Formula, Space group, Functional, Result
YZr₂Co₃, "P4/mmm, tetragonal", r²SCAN, imaginary part of the dielectric constant due to interband transitions at 3 eV 17; imaginary part of the dielectric constant due to interband transitions at 5 eV 12
Cu₅Au₅In₂, "C2/m, monoclinic", r²SCAN, imaginary part of the dielectric constant due to interband transitions at 0.5 eV 111; imaginary part of the dielectric constant due to interband transitions at 0.75 eV 51; imaginary part of the dielectric constant due to interband transitions at 1 eV 27; imaginary part of the dielectric constant due to interband transitions at 1.25 eV 14; imaginary part of the dielectric constant due to interband transitions at 1.5 eV 8.4; imaginary part of the dielectric constant due to interband transitions at 2 eV 7.7
LaPd₄Zn₂Al, "R-3m, rhombohedral", r²SCAN, imaginary part of the dielectric constant due to interband transitions at 3 eV 7.8; imaginary part of the dielectric constant due to interband transitions at 5 eV 5.8
LaRhIr₂Al₄, "R-3m, rhombohedral", r²SCAN, imaginary part of the dielectric constant due to interband transitions at 3 eV 10; imaginary part of the dielectric constant due to interband transitions at 5 eV 5.9
Ag₃SnTe₃, "R-3, rhombohedral", r²SCAN+rVV10, imaginary part of the dielectric constant due to interband transitions at 3 eV 16; imaginary part of the dielectric constant due to interband transitions at 5 eV 6.2
ZrPdAl5, P4/mmm, r²SCAN, imaginary part of the dielectric constant due to interband transitions at 3 eV 16; imaginary part of the dielectric constant due to interband transitions at 5 eV 11
Sn₅GeSe₆, "C2/m, monoclinic", r²SCAN+rVV10, imaginary part of the dielectric constant due to interband transitions at 3 eV 20; imaginary part of the dielectric constant due to interband transitions at 5 eV 4.0
Pd₄Au₅Ga, "C2/m, monoclinic", r²SCAN, imaginary part of the dielectric constant due to interband transitions at 0.5 eV 46; imaginary part of the dielectric constant due to interband transitions at 0.75 eV 27; imaginary part of the dielectric constant due to interband transitions at 1 eV 33; imaginary part of the dielectric constant due to interband transitions at 1.25 eV 34; imaginary part of the dielectric constant due to interband transitions at 1.5 eV 24; imaginary part of the dielectric constant due to interband transitions at 2 eV 16
K₃Hg₄F₁₂, "Im-3, cubic", r²SCAN, imaginary part of the dielectric constant due to interband transitions at 0.5 eV 0.95; imaginary part of the dielectric constant due to interband transitions at 0.75 eV 0.25; imaginary part of the dielectric constant due to interband transitions at 1 eV 0.10; imaginary part of the dielectric constant due to interband transitions at 1.25 eV 0.05; imaginary part of the dielectric constant due to interband transitions at 1.5 eV 0.03; imaginary part of the dielectric constant due to interband transitions at 2 eV 0.03
Sc₂Mg₂Pd₃, "R-3m, rhombohedral", r²SCAN, imaginary part of the dielectric constant due to interband transitions at 0.5 eV 48; imaginary part of the dielectric constant due to interband transitions at 0.75 eV 36; imaginary part of the dielectric constant due to interband transitions at 1 eV 40; imaginary part of the dielectric constant due to interband transitions at 1.25 eV 28; imaginary part of the dielectric constant due to interband transitions at 1.5 eV 21; imaginary part of the dielectric constant due to interband transitions at 2 eV 11
TcRu, "P-6m2, hexagonal", r²SCAN, imaginary part of the dielectric constant due to interband transitions at 3 eV 35; imaginary part of the dielectric constant due to interband transitions at 5 eV 12
Ni₇GaAs₂, "I4/mmm, tetragonal", r²SCAN, imaginary part of the dielectric constant due to interband transitions at 0.5 eV 56; imaginary part of the dielectric constant due to interband transitions at 0.75 eV 46; imaginary part of the dielectric constant due to interband transitions at 1 eV 63; imaginary part of the dielectric constant due to interband transitions at 1.25 eV 42; imaginary part of the dielectric constant due to interband transitions at 1.5 eV 30; imaginary part of the dielectric constant due to interband transitions at 2 eV 18
Nb₅W₄, "I4/mmm, tetragonal", r²SCAN, imaginary part of the dielectric constant due to interband transitions at 0.5 eV 82; imaginary part of the dielectric constant due to interband transitions at 0.75 eV 47; imaginary part of the dielectric constant due to interband transitions at 1 eV 37; imaginary part of the dielectric constant due to interband transitions at 1.25 eV 27; imaginary part of the dielectric constant due to interband transitions at 1.5 eV 24; imaginary part of the dielectric constant due to interband transitions at 2 eV 24
CuAu, "Pm-3m, cubic", r²SCAN, imaginary part of the dielectric constant due to interband transitions at 0.5 eV 18; imaginary part of the dielectric constant due to interband transitions at 0.75 eV 4.1; imaginary part of the dielectric constant due to interband transitions at 1 eV 1.7; imaginary part of the dielectric constant due to interband transitions at 1.25 eV 0.89; imaginary part of the dielectric constant due to interband transitions at 1.5 eV 1.8; imaginary part of the dielectric constant due to interband transitions at 2 eV 5.4
Mg₃Au₂Ga, "Immm, orthorhombic", r²SCAN, imaginary part of the dielectric constant due to interband transitions at 3 eV 9.2; imaginary part of the dielectric constant due to interband transitions at 5 eV 3.3
MoCrIr6, P-6m2, r²SCAN, imaginary part of the dielectric constant due to interband transitions at 3 eV 35; imaginary part of the dielectric constant due to interband transitions at 5 eV 11